| compound | space group | method | result |
|---|---|---|---|
| tetragonal Ti2Fe2CoRhGa2 | P-4m2 | r²SCAN | volume of the unit cell 100.2 Å³; number of formula units Z 1 |
| orthorhombic BaAu2SnSe4 | I222 | PET-OMat-S (machine-learned potential) | volume of the unit cell (Z = 2) 489.4 Å³ |
| tetragonal ScCu8Zn4 | I4/mmm | r²SCAN | volume of the unit cell (26 atoms) 341.1 Å³ |
| rhombohedral RhO(OH) | R3m | r²SCAN | volume of the unit cell (hexagonal axes, Z = 3) 111.4 Å³; volume per atom 9.280 Å³ |
| monoclinic BaAgCl6 | C2/m | PET-MAD-S 1.6 (machine-learned potential) | volume of the unit cell (Z = 2) 420.2 Å³ |
| orthorhombic Ti3GaC | Cmmm | r²SCAN | volume of the unit cell (Z = 4) 287.2 Å³ |
| tetragonal Ga3BSb4 | P-4m2 | r²SCAN+D3(BJ) | volume of the unit cell 204.6 Å³; number of formula units Z 1 |
| monoclinic La8Ni2RuCu | Pm | r²SCAN+rVV10 | volume of the unit cell 323.5 Å³; number of formula units Z 1; volume per atom 26.96 Å³ |
| orthorhombic La2ZnIn | Pmm2 | PBEsol | volume of the unit cell 106.1 Å³; number of atoms in the cell 4; volume per atom 26.54 Å³ |
| Rb2US2Br2 | I4/mmm | r²SCAN+rVV10 | volume of the unit cell 479.8 Å³; number of atoms in the cell 14 |
| rhombohedral Pb5SnZnSe7 | R3m | MACE-MPA-0 (machine-learned potential) | volume of the unit cell (hexagonal axes, Z = 3) 1192 Å³ |
| PtGeNi2Si4 | P2/m | PBE | volume of the unit cell (8 atoms) 118.3 Å³ |
| cubic La2Sn2O7 | Fd-3m | HSEsol | volume of the unit cell (Z = 8) 1199 Å³ |
| tetragonal Cd2HgSeTe2 | I-4m2 | Stillinger-Weber (force field) | volume of the unit cell (Z = 2) 380.4 Å³; volume per atom 31.70 Å³ |
| rhombohedral RaIn2Br6 | R3 | HSE06+D3(BJ) | volume of the unit cell (hexagonal axes) 1019 Å³; number of atoms in the cell 27 |
| orthorhombic K2NaLi3Ni2O4 | C222 | HISS | volume of the unit cell 328.7 Å³; number of formula units Z 2 |
| La4BiAuO4 | Cmmm | PBE | volume of the unit cell 453.8 Å³; number of atoms in the cell 20 |
| hexagonal RuAl | P6_3/mmc | rev-vdW-DF2 | volume of the unit cell 56.25 Å³; number of formula units Z 2 |
| tetragonal CaIr2Zn2B | P4/mmm | r²SCAN | volume of the unit cell (6 atoms) 95.28 Å³ |
| Cs3ZnF6 | P-1 | PBEsol | volume of the unit cell 201.7 Å³; number of formula units Z 1 |
| orthorhombic NbAg | Cmmm | r²SCAN+rVV10 | volume of the unit cell 69.04 Å³; number of atoms in the cell 4 |
| tetragonal Ta3Au5 | P4/mmm | BEEF-vdW | volume of the unit cell (8 atoms) 144.8 Å³ |
| tetragonal Pt2Cu2Ga | I4/mmm | r²SCAN | volume of the unit cell 134.7 Å³; number of formula units Z 2; volume per atom 13.47 Å³ |
| cubic LiMnRhAs | F-43m | r²SCAN | volume of the unit cell 219.5 Å³; number of formula units Z 4 |
| orthorhombic Cu2GeSe3 | - | r²SCAN | volume of the unit cell 258.9 Å³; number of formula units Z 2 |
| Ti3Ru2Ir | P4/mmm | PBEsol | volume of the unit cell 85.55 Å³; number of formula units Z 1 |
| orthorhombic MgSnZn3O5 | Imm2 | SevenNet-l3i5 (machine-learned potential) | volume of the unit cell (20 atoms) 270.5 Å³ |
| tetragonal Cu2AuTaSe4 | P-42m | r²SCAN | volume of the unit cell 194.8 Å³; number of formula units Z 1 |
| monoclinic TaO2(OH)·H2O | Pc | r²SCAN+rVV10 | volume of the unit cell (16 atoms) 141.8 Å³; volume per atom 8.860 Å³ |
| monoclinic La2YScO6 | Cm | LDA | volume of the unit cell (20 atoms) 272.3 Å³ |
| rhombohedral Y2IrNi3 | R-3m | revTPSS | volume of the unit cell (hexagonal axes, 18 atoms) 279.1 Å³ |
| δ-TaN | Fm-3m | MS2 | volume of the unit cell 84.33 Å³; number of atoms in the cell 8 |